Computed values

formula & symmetry & theory & result \\
\hline
ScO2 & P42/mnm & vdW-DF2 & cell volume (6 atoms) 80.34 Å³; volume per atom 13.39 Å³ \\
bcc Ta & - & HSE & cell volume (2 atoms) 36.12 Å³ \\
BaZnOSe & Cmcm, #63 & PET-MAD-S 1.6+D3(BJ) (machine-learned potential) & cell volume (16 atoms) 326.8 Å³ \\
scheelite-type BaMoO₄ & - & r²SCAN & cell volume (Z = 4) 402.7 Å³; volume per atom 16.78 Å³ \\
L21 CrFe₂Al & - & WC & cell volume 177.6 Å³; number of atoms in the cell 16; volume per atom 11.10 Å³ \\
Pd₂ScHg & Fm3̄m, #225 & GGA-PBEsol & cell volume (Z = 4) 273.5 Å³ \\
Ba₃Lu₄O₉ & R3, #146 & r²SCAN+rVV10 & cell volume (hexagonal axes) 766.1 Å³; number of atoms in the cell 48; volume per atom 15.96 Å³ \\
Li4Yb3SnBi2 & I4mm & r²SCAN+rVV10 & cell volume (Z = 2) 475.2 Å³; volume per atom 23.76 Å³ \\
Cu3Au-type Mn₃Sb & - & r²SCAN & cell volume 65.04 Å³; number of atoms in the cell 4 \\
V₅Sb₄ & I4/m, #87 & r²SCAN & cell volume 369.0 Å³; number of atoms in the cell 18; volume per atom 20.50 Å³ \\
CoNi₃Si₈ & Pm3̄m, #221 & GFN1-xTB (tight binding) & cell volume (12 atoms) 174.1 Å³ \\
InGaSb₂ & P3m1, #156 & GGA-PBEsol & cell volume 126.2 Å³; number of formula units Z 1; volume per atom 31.55 Å³ \\
SiSn & P6₃mc, #186 & GFN1-xTB (tight binding) & cell volume 440.1 Å³; number of atoms in the cell 16 \\
MnIr2Al4 & R-3m & r²SCAN & cell volume (hexagonal axes) 313.1 Å³; number of formula units Z 3; volume per atom 14.91 Å³ \\
CrTe₂ & C2/m, #12 & r²SCAN+rVV10 & cell volume (18 atoms) 465.3 Å³ \\
TiV₃C₂P₂ & P3m1, #156 & PET-MAD-S 1.6 (machine-learned potential) & cell volume (8 atoms) 91.28 Å³ \\
TiGaO₃ & R3c, #161 & GGA-PBEsol & cell volume (hexagonal axes, 30 atoms) 306.2 Å³ \\
Zn5Ga & P-6m2 & PET-MAD-S 1.6 (machine-learned potential) & cell volume 90.60 Å³; number of formula units Z 1; volume per atom 15.10 Å³ \\
LiBiO₂ & P6₃/mmc, #194 & LDA+U & cell volume (Z = 2) 130.9 Å³ \\
YSI & R-3m & HSE06+D3 & cell volume (hexagonal axes) 534.6 Å³; number of formula units Z 6; volume per atom 29.70 Å³ \\
Li₂NaTa₃O₉ & P3̄m1, #164 & GGA-PBEsol & cell volume 183.9 Å³; number of formula units Z 1; volume per atom 12.26 Å³ \\
CsLuHf₂O₆ & Pmm2, #25 & MACE-MPA-0 (machine-learned potential) & cell volume 153.9 Å³; number of formula units Z 1 \\
AuAlTe₂ & P4₂/m, #84 & r²SCAN+rVV10 & cell volume (8 atoms) 265.8 Å³ \\
ZrRuGa & P-62m & r²SCAN & cell volume (9 atoms) 151.1 Å³; volume per atom 16.79 Å³ \\